We ran PBE on Ti2SiGe [Pmmm] and found that its cell volume V is 61.80 Å³ and its number of formula units Z is 1.
We ran HSE06 on La2Ta2(TeO4)(PO4)4(SO4) [P1] and found that its cell volume V is 551.1 Å³, its number of formula units Z is 1 and its volume per atom is 16.21 Å³.